r2SCAN meta-GGA run on Mg6ZnGa [I4/mmm] finished: magnitude of the Ga quadrupole coupling constant = 8.83 MHz, highest pure quadrupole resonance frequency of gallium = 4.41 MHz
r2SCAN meta-GGA run on BaMg(CO3)2 [R-3c] finished: average Bader volume per Ba atom = 23.9 Å3, average Bader volume per Mg atom = 4.6 Å3, average Bader volume per C atom = 3.3 Å3, average Bader volume per O atom = 14.5 Å3
r2SCAN meta-GGA run on ScCuSi [P-62m] finished: dν/dP of the highest-wavenumber mode = 5.0 cm-1/GPa, −d ln ω_max/d ln V = 1.58, smallest Gruneisen parameter of phonon modes at 50 cm-1 and above = 1.07, bulk modulus = 120 GPa
r²SCAN+SOC run on GaNbO4 [Pnc2], hole carriers finished: thermoelectric power (TEP) at 900 K with doping of 1e+18 per cubic centimetre = 792 μV/K, thermoelectric power (TEP) at 900 K with doping of 1e+19 per cubic centimetre = 594 μV/K, thermoelectric power (TEP) at 900 K with doping of 1e+20 per cubic centimetre = 396 μV/K, thermoelectric power (TEP) at 900 K with doping of 1e+21 per cubic centimetre = 202 μV/K
r2SCAN meta-GGA run on CaNi2Al [P63/mmc] finished: DOS(EF) = 0.58 per eV per atom
r²SCAN+rVV10 run on C14H14N12O6Zn [P-1] finished: convex hull distance ΔE_hull = 254 meV/atom, cohesive energy of the solid = 4.86 eV per atom, volumetric mass density = 1.90 g/cm³
MS1 run on Rb3TaTe4 [I-43m], +3.6% biaxial strain in the (001) plane finished: calculated band gap Eg = 1.63 eV
PET-MAD-S 1.6+D3(BJ) (machine-learned potential) run on Ba2MgF6 [I4/mmm] finished: lowest optical phonon frequency at Γ (imaginary shown as negative) = 84.34 cm-1
DFT (PBEsol) run on In2SnTe2S3 [P1] finished: cell volume per atom = 33.9 Å^3/atom
r²SCAN+rVV10 run on RbHgAuSe2 [P2/c] finished: electron occupation of the 4p subshell per rubidium atom = 6.0, barycentre of the filled part of the Rb 4p band referenced to the valence band edge Ev = -11.31 eV, electron occupation of the 5d subshell per mercury atom = 10, barycentre of the filled part of the Hg 5d band referenced to the valence band edge Ev = -6.81 eV, electron occupation of the 5d subshell per gold atom = 9.6, barycentre of the filled part of the Au 5d band referenced to the valence band edge Ev = -3.39 eV
r²SCAN+SOC run on Y2Se3 [C2/m] finished: intrinsic conductivity normalised by the scattering time τ along the axis of highest σ at 900 K = 0.00098 ×10¹⁸ per Ω m s, undoped conductivity-to-relaxation-time ratio in the second most conductive principal direction at 900 K = 0.00088 ×10¹⁸ per Ω m s, undoped conductivity-to-relaxation-time ratio in the third most conductive principal direction at 900 K = 0.00080 ×10¹⁸ per Ω m s
r2SCAN meta-GGA run on GdPt2Sn [P6_3/mmc] finished: Gd local moment = 7.06 Bohr magnetons, Pt local moment = -0.03 Bohr magnetons
DFT (PBEsol) run on Sr4Ni3PtIn4 [Pm] finished: density of states within about 0.4 eV of the Fermi energy = 0.617 states/eV per atom
r2SCAN meta-GGA run on KNaNdNbO5 [P4/nmm] finished: average vibrational frequency of the potassium atoms = 103 cm-1, average vibrational frequency of the sodium atoms = 233 cm-1, average vibrational frequency of the neodymium atoms = 133 cm-1, average vibrational frequency of the niobium atoms = 276 cm-1, average vibrational frequency of the oxygen atoms = 407 cm-1
vdW-DF-cx run on CuSbSF2 [Cmcm] (remark: doubtful: it relaxed to a cell whose proportions differ from the given one's by over 8%) finished: mh* (harmonic average over directions) = 2.977 m_0
r2SCAN meta-GGA run on Cs2H3AsSeO8 [P-1] finished: valence-band separation Ev1 − Ev2 = 0.00 eV
r²SCAN+rVV10 run on WSeS [P-6m2] finished: cell volume per atom = 19.6 Å^3/atom
r²SCAN with HSE06 band edges run on tetragonal PbTiO3 [P4mm], interstitial Pb (remark: further charges may be stable) finished: (4+/3+) charge transition level above the VBM = 0.93 eV, (4+/3+) charge transition level below the CBM = 2.13 eV, (3+/2+) charge transition level above the VBM = 1.13 eV, (3+/2+) charge transition level below the CBM = 1.93 eV, (2+/+) charge transition level above the VBM = 2.67 eV, (2+/+) charge transition level below the CBM = 0.40 eV
PET-OMat-S (machine-learned potential) run on Li2SnO3 [Cmmm], uniaxial strain ε = -1.2% along [100] finished: cell volume per atom = 10.7 Å^3/atom
PET-OMat-S (machine-learned potential) run on Mg2Zn2Se3S [C2] finished: ΔE_mix vs. I-42d MgZnSe2 and I-42d MgZnS2 = 4.281 meV/atom
DFT (PBEsol) run on ordered W0.75Mo0.25Si2 [Cmmm], +1.2% biaxial strain parallel to (010) finished: density of states within about 0.4 eV of the Fermi energy = 0.129 states/eV per atom, strain energy Es = 6.004 meV/atom, average in-plane stress (tensile positive) = 6.000 GPa
r2SCAN meta-GGA run on Mn3Ni2 [P4/mmm], 300 K (remark: metallic, and in good metals electrons carry most of the heat; the lattice part leaves out scattering by electrons, so may be too high) finished: lattice contribution to the thermal conductivity parallel to a = 16 W/m·K, LTC along the b-axis = 16 W/m·K, lattice part of the thermal conductivity along c = 8.3 W/m·K
r²SCAN+rVV10 run on RbLaVS4 [P-1] finished: effective density of states for holes at T = 300 K = 2.3e+20 cm^-3, ΔE to next VB (same spin) = 0.00 eV, magnitude of the VBM offset between spin channels = 1.59 eV
DFT (PBEsol) run on PbGe3SSe3 [Cm], uniaxial strain ε = -2.25% along [010] finished: cell volume per atom = 22.8 Å^3/atom